Within r²SCAN, Na4Al3Ge3O12Br [P-43n] is found to have a frequency of the strongest Raman-active phonon of 456 cm-1, a percentage share of the strongest Raman line in the spectrum's area of 49, a scattering efficiency of the most intense Raman band of 44 ×10⁻⁹ per cm per sr, a spectrally integrated Raman efficiency (all bands) of 90 ×10⁻⁹ per cm per sr and an average high-frequency dielectric constant ε∞ of 2.38.